Simulation summary

When Ga3Al8 [C2/m] is calculated with r2SCAN, the interband ε2 (0.5 eV) is 234, the interband ε2 (0.75 eV) is 77, the interband ε2 (1 eV) is 35, the interband ε2 (1.25 eV) is 28, the interband ε2 (1.5 eV) is 46 and the interband ε2 (2 eV) is 26.
When IrPdZn4 intermetallic [C2/m, monoclinic] is calculated with r2SCAN, the interband ε2 (0.5 eV) is 49, the interband ε2 (0.75 eV) is 40, the interband ε2 (1 eV) is 28, the interband ε2 (1.25 eV) is 26, the interband ε2 (1.5 eV) is 17 and the interband ε2 (2 eV) is 12.
When Nb4CuC2S [P-6m2, hexagonal] is calculated with r2SCAN, the interband ε2 (3 eV) is 17 and the interband ε2 (5 eV) is 11.
We ran r2SCAN on Nb3V3B4 (niobium vanadium boride) [Amm2, orthorhombic] and found that its interband ε2 (3 eV) is 18 and its interband ε2 (5 eV) is 13.